Computed values

Cs2TlMnCl6, thin film exposing the (110) face, about 8 Å thick (on the ordered crystal's own axes), with F for the outermost Cl | PBEsol+DMFT | largest screened d-shell local moment in the paramagnetic phase 3.999 μ_B | maximum short-time (τ = 0) d-shell moment 4.071 μ_B
Zn4TiMo6N12 [P312] | r²SCANh | calculated electronic band gap Eg with SOC included 0.75 eV | crystal density 7.60 g/cm3 | energy relative to competing phases 20 meV per atom